NiZrF6 [#148] was studied in HSE06, where its unit cell volume (hexagonal axes, 24 atoms) equals 386.0 Å³.